DFT results

At the HSE06 + SOC level, free carriers (electrons) in Sr3Mo2N6 (Imm2) shows a peak relaxation-time-normalized power factor at 300 K of 7.6 ×10¹⁰ W/(m K² s), a peak relaxation-time-normalized power factor at 600 K of 19 ×10¹⁰ W/(m K² s) and a peak relaxation-time-normalized power factor at 900 K of 30 ×10¹⁰ W/(m K² s).

At the r2SCAN + SOC level, free carriers (electrons) in Ba2ZrGeO6 (Fm-3m) shows a (S²σ/τ)_max at T = 300 K subject to abs(S) ≥ 100 μV/K of 16 ×10¹⁰ W/(m K² s).

At the r2SCAN + SOC level, free carriers (electrons) in K2AgAs (Cmcm) shows a peak relaxation-time-normalized power factor at 300 K of 5.0 ×10¹⁰ W/(m K² s), a peak relaxation-time-normalized power factor at 600 K of 18 ×10¹⁰ W/(m K² s) and a peak relaxation-time-normalized power factor at 900 K of 38 ×10¹⁰ W/(m K² s).

According to r2SCAN + SOC, free carriers (electrons) in Li3BP2O8 (P-1) has a peak relaxation-time-normalized power factor at 300 K of 3.3 ×10¹⁰ W/(m K² s), a peak relaxation-time-normalized power factor at 600 K of 9.1 ×10¹⁰ W/(m K² s) and a peak relaxation-time-normalized power factor at 900 K of 16 ×10¹⁰ W/(m K² s).